Computed values

Calculations on a native In interstitial in indium(III) telluride (In2Te3) in I41md (at the defect's most favorable μ limit) with r2SCAN+rVV10 with HSE06 band edges (remark: further charges may be stable) yield a defect formation energy at mid-gap of 1.27 eV.